Calculated properties

| Formula | Space group | Case | Functional | Result |
|---|---|---|---|---|
| MoAs | P-6m2 | -2% uniaxial deformation along [0001] | PBEsol+DMFT | electronic specific heat coefficient 2.584 mJ/(mol K²) |
| TaNi2Rh | Amm2 | - | r2SCAN | energy above the convex hull 8 meV atom⁻¹; energy of cohesion 6.12 eV per atom; N(EF) 0.31 per eV per atom; bare Sommerfeld coefficient 2.92 mJ/(mol K²); ρ_calc 12.93 g/cc; spin-orbit-corrected formation energy per atom -0.444 eV per atom |